DFT results

Q: What does r²SCAN+rVV10 give for Cmcm VB(010) on I4/mmm Rb2CaH4(001)?
A: The minimum interfacial distance is 1.88 Å and the interface dipole (ID) is 3.18 eV.

Q: What does r²SCAN+rVV10 give for Zr3GeO8(101) [I-42m] covered by Cd(0001) [P63/mmc]?
A: The minimum interfacial distance is 2.43 Å and the interface dipole (ID) is 0.580 eV.